compound  space group  system  theory  result
ZnCr$_{0.5}$Fe$_{1.5}$O$_4$  Fd$\bar{3}$m  chemically disordered alloy  hybrid DFT (HSE06)  computed band gap 2.87 eV
PdPtAu2  R3m  -  DFT (r2SCAN)  electrons per atom (filled shells, Pd 4d) 9.4; band centre from the Fermi level (filled shells, Pd 4d) -2.13 eV; electrons per atom (filled shells, Pt 5d) 9.0; band centre from the Fermi level (filled shells, Pt 5d) -2.65 eV; electrons per atom (filled shells, Au 5d) 9.7; band centre from the Fermi level (filled shells, Au 5d) -4.08 eV
CaRuO4  Pbcn  -  DFT (r2SCAN)  energy above hull 3 meV/atom; cohesive energy 5.11 eV/atom; density 4.32 g/cm³
Ba2HfSnS6  P21/c  (101) surface  r2SCAN+rVV10  surface energy 0.51 J/m2